Calculated properties

Within r2SCAN+D3(BJ), W4S4Te3Se (#8) (-2.4% uniaxial strain along [010]) is found to have a longest W–neighbour distance in the first coordination sphere of 2.702 Å and a mean ε_trans of 0.429 %.